Within r²SCAN+rVV10, La₂CdSe₄ (I4̄2d) is found to have a unit-cell volume (Z = 4) of 730.8 Å³ and a volume per atom of 26.10 Å³.
Within PET-OMAD-S (machine-learned potential), Ga6AlPSb6 (Imm2) is found to have a unit cell volume of 760.2 Å³ and a number of atoms in the cell of 28.
Pd8CuAg5Hg2 (C2/m) was studied in r²SCAN-L, where its unit-cell volume equals 527.7 Å³, its number of formula units Z equals 2 and its volume per atom equals 16.49 Å³.
CeRu₂Si₂ (I4/mmm) was studied in PBE+D3, where its unit cell volume (Z = 2) equals 165.6 Å³.
Ag₂CdGeSe₃Te (Cm) was studied in DFT-PBEsol, where its volume of the unit cell equals 431.3 Å³ and its number of formula units Z equals 2.
Within DFT-r2SCAN, MoPt₃Pd₃ (P6₃/m) is found to have a unit-cell volume (Z = 2) of 210.6 Å³ and a volume per atom of 15.04 Å³.
Within DFT-PBEsol, PdGaO₂ (R3̄m) is found to have a cell volume V (hexagonal axes, 12 atoms) of 134.5 Å³.
Within DFT-r2SCAN, Ga4GeSiTe2 (P-42c) is found to have a unit-cell volume of 418.1 Å³ and a number of formula units Z of 2.
CsAu (Fm3̄m) was studied in CHGNet 0.3.0 (machine-learned potential), where its unit cell volume (8 atoms) equals 389.6 Å³.
Within DFT-r2SCAN, InAl3P2As2 (P-4m2) is found to have a cell volume (8 atoms) of 182.9 Å³.
Within r²SCAN+rVV10, CdZnSn₂Sb₄ (P3m1) is found to have a cell volume V (8 atoms) of 216.9 Å³.
Within PET-OMAD-S (machine-learned potential), Zr₄TaC₃N₂ (R3̄m) is found to have a cell volume V (hexagonal axes) of 358.6 Å³ and a number of formula units Z of 3.
NiHg (Pm3̄m) was studied in DFT-r2SCAN, where its cell volume V (Z = 1) equals 30.10 Å³.
Within DFT-PBEsol, SrAl2HfO6 (R32) is found to have a cell volume (hexagonal axes, 30 atoms) of 302.6 Å³.
pyrite-type NiS₂ (Pa3̄) was studied in OFR2, where its volume of the unit cell equals 176.5 Å³, its number of atoms in the cell equals 12 and its volume per atom equals 14.71 Å³.
Within DFT (LDA), Ni₃SnBi (P6̄m2) is found to have a volume of the unit cell (Z = 1) of 78.49 Å³.
fluorite-type PbO₂ was studied in MS1, where its unit cell volume equals 154.0 Å³, its number of formula units Z equals 4 and its volume per atom equals 12.83 Å³.
Within DFT-r2SCAN, LiYZrO₄ (P2/c) is found to have a volume of the unit cell (14 atoms) of 191.8 Å³.
Within DFT-r2SCAN, MnCo₃Ni₄Ge₄ (Pnnm) is found to have a conventional cell volume (Z = 4) of 566.4 Å³ and a volume per atom of 11.80 Å³.
Within DFT-PBE, TiSi₂O₆ (C2) is found to have a cell volume (18 atoms) of 276.7 Å³ and a volume per atom of 15.37 Å³.
K2PbO2 (Immm) was studied in DFT-PBEsol, where its unit cell volume (10 atoms) equals 224.2 Å³.
TbNi₄Pb (F4̄3m) was studied in DFT-r2SCAN, where its cell volume V (24 atoms) equals 352.8 Å³.
Within DFT (LDA), Al4N3P (Cm) is found to have a unit cell volume of 197.9 Å³ and a number of formula units Z of 2.
Within DFT-PBEsol, TiC (P3m1) is found to have a unit cell volume of 110.8 Å³ and a number of atoms in the cell of 10.
Be₂GeSiAs₄ (I4̄) was studied in DFT-PBEsol, where its unit cell volume (16 atoms) equals 308.6 Å³ and its volume per atom equals 19.29 Å³.
Within PET-OMat-S (machine-learned potential), CdSe (R3m) is found to have a unit-cell volume (hexagonal axes, Z = 9) of 538.2 Å³.
BaFeSO (P2₁/m) was studied in DFT-r2SCAN, where its cell volume (8 atoms) equals 157.3 Å³.
Within r²SCAN+rVV10, Sc2SiSe (I41/amd) is found to have a unit cell volume of 325.4 Å³, a number of atoms in the cell of 16 and a volume per atom of 20.34 Å³.
chalcopyrite GaAs₀.₅P₀.₅ (I4̄2d) was studied in DFT-HSE06, where its conventional cell volume equals 345.3 Å³, its number of atoms in the cell equals 16 and its volume per atom equals 21.58 Å³.
OsNi₅ (Cmmm) was studied in MACE-MPA-0 (machine-learned potential), where its conventional cell volume equals 138.7 Å³ and its number of formula units Z equals 2.
Within MS1, Sr₂Au₆Sn (Fm3̄m) is found to have a cell volume (36 atoms) of 844.3 Å³.
MnPtPd₂Ni₄ (P4mm) was studied in DFT-r2SCAN, where its cell volume V equals 102.2 Å³ and its number of formula units Z equals 1.